Q: What does r2SCAN+rVV10 give for Hf3Al3C5(0001) on SrIn2P2(0001)?
A: The closest atomic contact across the interface is 2.55 angstrom and the dipole-induced potential shift at the interface is -1.66 eV.